DFT results

With r²SCAN, we obtain for tetragonal Yb5Au3 (space group I4/mcm) a calculated VBM–CBM gap of 0.0 eV. With HSE12s, we obtain for Co4Ga3Ge (space group P4/mmm) (+0.5% uniaxial strain along [110]) a calculated VBM–CBM gap of 0.0 eV.